{"formula": "V₄SiSe₄S₄ (100)", "sg": "F4̄3m", "case": "top layer 2 Se, then 2 S", "xc": "r2SCAN", "local magnetic moment of the topmost V atoms [μ_B]": 1.31}
{"formula": "dysprosium iron germanide DyFe₂Ge₂", "sg": "I4/mmm", "case": "(101)-oriented surface, top layer half a layer of Dy, then Fe", "xc": "r2SCAN", "remark": "4f moments left out", "local magnetic moment of the topmost Fe atoms [μ_B]": 2.62}
{"formula": "FeGa4Al", "sg": "I4/mcm", "case": "(101) surface, ending in half a plane of Ga2Al over Ga, Fe, Ga, Ga2Al and Ga", "xc": "r2SCAN", "local magnetic moment of the topmost Fe atoms [μ_B]": 2.28}
{"formula": "Gd-Cu-In compound GdCu₄In", "sg": "F4̄3m", "case": "(100)-oriented surface, top layer half a layer of Gd, then 2 Cu", "xc": "r2SCAN", "local magnetic moment of the topmost Gd atoms [μ_B]": 7.13}
{"formula": "CrSiF6", "sg": "P-1", "case": "(010) surface, ending in F over 2 F", "xc": "r2SCAN+U", "local magnetic moment of the topmost Cr atoms [μ_B]": 3.13}
{"formula": "strontium manganese oxide Sr₃Mn₂O₈", "sg": "R3̄m", "case": "(011̄2)-oriented surface, top layer O, then Sr, O and Mn", "xc": "r2SCAN+U", "local magnetic moment of the topmost Mn atoms [μ_B]": 1.53}
{"formula": "nickel titanium sulfide NiTi₂S₄", "sg": "C2/m", "case": "(401̄)-oriented surface, top layer S, then Ti", "xc": "r2SCAN", "local magnetic moment of the topmost Ti atoms [μ_B]": 0.14, "local magnetic moment of the topmost Ni atoms [μ_B]": 0.71}
{"formula": "Cu3Au-type MnNi₃ (110)", "case": "top layer half a layer of Ni, then MnNi", "xc": "r2SCAN", "local magnetic moment of the topmost Ni atoms [μ_B]": 0.80, "local magnetic moment of the topmost Mn atoms [μ_B]": 3.79}
{"formula": "chromium monogermanide (100)", "sg": "P2₁3", "case": "top layer Cr, then Ge", "xc": "r2SCAN", "local magnetic moment of the topmost Cr atoms [μ_B]": 3.31}
{"formula": "niobium iron phosphide Nb₄FeP", "sg": "P4/mcc", "case": "(100)-oriented surface, top layer half a layer of P, then Nb", "xc": "r2SCAN", "local magnetic moment of the topmost Fe atoms [μ_B]": 1.55}